DFT results

HSEsol run on GdAg2 (I4/mmm) finished: formation energy per atom = -0.28 eV atom⁻¹
r²SCAN+U run on CsLuFeO3 (Cmcm) finished: electron effective mass for density of states calculations = 0.77 m₀, 300 K effective density of conduction-band states NC = 1.7e+19 per cm³, CB1–CB2 separation within the CBM spin channel = 0.15 eV, effective mass of holes = 2.8 m₀, DOS effective mass m*_DOS (holes) = 4.8 m₀, valence-band effective DOS at 300 K = 2.6e+20 per cm³